We ran DFT-r2SCAN on Au6Cd11Sr2 (R-3m) and found that its net magnetic moment μ is 0.00 μ_B/atom. We ran DFT-r2SCAN on BeCaO4Si (Cc) and found that its net magnetic moment μ is 0.00 μ_B/atom. When K2MgN4Si2 (C222) is calculated with DFT-HSE06, the net magnetic moment μ is 0.00 μ_B/atom. We ran DFT-r2SCAN on CuLu2PS2 (C2/m) and found that its net magnetic moment μ is 0.00 μ_B/atom. We ran DFT-PBE on the (001) surface of bcc iron (7.1 Å film) and found that its net magnetic moment μ is 2.65 μ_B/atom. When SrGa2Al2 (I4/mmm) is calculated with DFT-r2SCAN, the net magnetic moment μ is 0.00 μ_B/atom. We ran r²SCAN+rVV10 on Br6LiRb2Rh (Fm-3m) and found that its net magnetic moment μ is 0.00 μ_B/atom. We ran rev-vdW-DF2 on BrCuOPb (P21/m) and found that its net magnetic moment μ is 0.00 μ_B/atom. We ran DFT-PBEsol on Nb2O10Sr3Ti (Cmcm) and found that its net magnetic moment μ is 0.00 μ_B/atom. When Ac3LuTe6 (R-3c) is calculated with r²SCAN+rVV10, the net magnetic moment μ is 0.00 μ_B/atom. We ran DFT-HSE06 on NbO6Ra2Tl (Fm-3m) and found that its net magnetic moment μ is 0.00 μ_B/atom. We ran r²SCAN+U on Cs3FeO3 (C2/m) and found that its net magnetic moment μ is 0.00 μ_B/atom. We ran DFT-r2SCAN on HfPt2Y (Pmmn) and found that its net magnetic moment μ is 0.00 μ_B/atom. When lithium indium sulfide (Cmmm) is calculated with DFT-r2SCAN, the net magnetic moment μ is 0.00 μ_B/atom. When barium sulfate (P21/c) is calculated with DFT-HSE06, the net magnetic moment μ is 0.00 μ_B/atom. When CuLi5Se3 (I-4m2) is calculated with r²SCANh, the net magnetic moment μ is 0.00 μ_B/atom.